Compound & Symmetry & Method & Remark & Result \\
\hline
Ba3 Cu2 Rb2 S10 Sb2 & C2/m & r2SCAN + spin-orbit coupling & The undoped crystal's own electrons and holes change the coefficient by 10 μV/K or more up to 10¹⁸ per cm³ at 900 K, and the second set's often at heavier doping and lower temperature too. Those values hang on the gap, and on giving electrons and holes the same relaxation time. r2SCAN usually makes a gap too narrow & σ/τ (undoped, 900 K) 0.00094 ×10¹⁸ per Ω m s \\
Ga2 Ge1 S1 & I$\bar{4}$2d & HSE06 + spin-orbit coupling & - & σ/τ (undoped, 900 K) 0.00059 ×10¹⁸ per Ω m s \\
Ba4 K1 O1 Sb3 & I4/mcm & HSE06 + spin-orbit coupling & - & relaxation-time-normalized electrical conductivity of the undoped crystal parallel to the a axis at 900 K 0.0020 ×10¹⁸ per Ω m s; ratio of c-axis electrical conductivity to relaxation time at 900 K without doping 0.00016 ×10¹⁸ per Ω m s \\
BaInAsO & Pmc21 & HSE06 + spin-orbit coupling & - & σ/τ (undoped, 600 K) 0.00014 ×10¹⁸ per Ω m s; σ/τ (undoped, 900 K) 0.0086 ×10¹⁸ per Ω m s \\
N2 Na1 Ta1 & R$\bar{3}$m & r2SCAN + spin-orbit coupling & - & relaxation-time-normalized electrical conductivity of the undoped crystal parallel to the a axis at 900 K 0.0011 ×10¹⁸ per Ω m s; ratio of c-axis electrical conductivity to relaxation time at 900 K without doping 0.00028 ×10¹⁸ per Ω m s \\
Nb2 Ru3 Si2 & R3m & r2SCAN + spin-orbit coupling & The undoped crystal's own electrons and holes change the coefficient by 10 μV/K or more up to 10¹⁸ per cm³ at 300 K, up to 10²⁰ at 600 K and up to 10²⁰ at 900 K, and the second set's often at heavier doping and lower temperature too. Those values, of which some even have their sign reversed, hang on the gap, and on giving electrons and holes the same relaxation time. HSE06 gives these bands a gap of 0.65 eV & σ/τ (undoped, 300 K) 0.042 ×10¹⁸ per Ω m s; σ/τ (undoped, 600 K) 1.0 ×10¹⁸ per Ω m s; σ/τ (undoped, 900 K) 4.0 ×10¹⁸ per Ω m s \\
Br10 Pd1 Y6 & P$\bar{1}$ & r2SCAN + spin-orbit coupling & The undoped crystal's own electrons and holes change the coefficient by 10 μV/K or more up to 10¹⁹ per cm³ at 600 K and up to 10²⁰ at 900 K, and the second set's often at heavier doping and lower temperature too. Those values, of which some even have their sign reversed, hang on the gap, and on giving electrons and holes the same relaxation time. r2SCAN usually makes a gap too narrow. HSE06 gives these bands a gap of 0.72 eV & electrical conductivity divided by relaxation time (undoped, third-best conducting axis, 300 K) 0.00025 ×10¹⁸ per Ω m s; electrical conductivity divided by relaxation time (undoped, third-best conducting axis, 600 K) 0.060 ×10¹⁸ per Ω m s; electrical conductivity divided by relaxation time (undoped, third-best conducting axis, 900 K) 0.44 ×10¹⁸ per Ω m s \\
Cd4 Mg1 O5 & I$\bar{4}$ & HSE06 + spin-orbit coupling & - & relaxation-time-normalized electrical conductivity of the undoped crystal parallel to the a axis at 900 K 0.00049 ×10¹⁸ per Ω m s; ratio of c-axis electrical conductivity to relaxation time at 900 K without doping 0.00049 ×10¹⁸ per Ω m s \\